DFT results

crystal & symmetry & method & bare intraband plasma frequency ħω_p [eV] & minimum unscreened plasma energy over polarizations [eV] & first (lowest) plasmon energy [eV] & total solar absorptance of an opaque surface [%] & luminous transmittance T$_{lum}$ for a 10 nm thin film [%] & hyperbolic spectral bandwidth Δ(ħω) [eV] \\
\hline
Sc3NiPt2In3 & P-62m & DFT (r2SCAN) & 3.91 & 3.00 & 12.95 & 44 & 22 & 0.00 \\